DFT results

DFT-r2SCAN run on Fe3CuSb8 in No. 10 finished: N(E_F) = 0.35 per eV per atom